DFT results

Crystal, Symmetry, Functional, Result
Ba5Ga intermetallic, P4/mmm, MACE-MPA-0 (machine-learned potential), volume of the conventional unit cell (Z = 1) 317.3 Å³; volume per atom 52.88 Å³
YZrPd2 intermetallic, Amm2, PET-MAD-S 1.6 (machine-learned potential), volume of the conventional unit cell (8 atoms) 164.5 Å³
aluminum niobium oxide AlNbO4, P-421m, DFT-PBEsol, volume of the conventional unit cell 126.5 Å³; number of formula units Z 2
Na3PO4, P-421c, DFT-r2SCAN, volume of the conventional unit cell (Z = 2) 191.7 Å³; volume per atom 11.98 Å³
ZrCBr, C2/m, r2SCAN+rVV10, volume of the conventional unit cell (Z = 4) 225.2 Å³
V3Mn2Fe, Pm, DFT-r2SCAN, volume of the conventional unit cell (Z = 5) 380.4 Å³; volume per atom 12.68 Å³
cesium gold oxide Cs2AuO4, I4/mmm, DFT-PBEsol, volume of the conventional unit cell (14 atoms) 251.7 Å³
ZrTi2In5, I4/mmm, PET-OMat-S (machine-learned potential), volume of the conventional unit cell (16 atoms) 336.7 Å³
ZrRhPtAu intermetallic, Pmmm, MS-B86bl, volume of the conventional unit cell 64.76 Å³; number of formula units Z 1
Zr6CuSn, Pm-3, OFR2, volume of the conventional unit cell 165.9 Å³; number of atoms in the cell 8; volume per atom 20.74 Å³
SrMg5TeSe5, P1, DFT-PBEsol, volume of the conventional unit cell (Z = 1) 273.0 Å³; volume per atom 22.75 Å³
titanium chromium arsenide TiCrAs2, P-3m1, DFT-r2SCAN, volume of the conventional unit cell (4 atoms) 68.20 Å³; volume per atom 17.05 Å³
Al3AsSb2, I-4m2, PET-OMat-S (machine-learned potential), volume of the conventional unit cell 334.6 Å³; number of atoms in the cell 12
Y6Ir5 intermetallic, Immm, r2SCAN+rVV10, volume of the conventional unit cell 467.9 Å³; number of atoms in the cell 22
BaMn3Co8Ge3As2, P4/nmm, DFT-r2SCAN, volume of the conventional unit cell (Z = 2) 490.3 Å³
Ni3Pd intermetallic, R-3m, DFT-PBEsol, volume of the conventional unit cell (hexagonal axes) 139.5 Å³; number of atoms in the cell 12
Ga3BP4, R3m, PET-OMat-S (machine-learned potential), volume of the conventional unit cell (hexagonal axes) 443.3 Å³; number of atoms in the cell 24
potassium calcium scandium fluoride KCaScF6, P-6, revTPSS, volume of the conventional unit cell 111.8 Å³; number of formula units Z 1
ThFe4P12, Im-3, DFT-r2SCAN, volume of the conventional unit cell (Z = 2) 471.2 Å³; volume per atom 13.86 Å³
iron cobalt boride FeCoB, Ima2, MACE-MPA-0 (machine-learned potential), volume of the conventional unit cell 105.5 Å³; number of formula units Z 4
Ga7AlAs8, Pm, DFT-PBEsol, volume of the conventional unit cell (16 atoms) 362.7 Å³
La5YIn6, Immm, DFT-r2SCAN, volume of the conventional unit cell 723.4 Å³; number of atoms in the cell 24
ScGa4Al3N8, Pm, DFT-r2SCAN, volume of the conventional unit cell 182.5 Å³; number of formula units Z 1; volume per atom 11.41 Å³
Hg3BeS4, P31, r2SCAN+rVV10, volume of the conventional unit cell (24 atoms) 527.3 Å³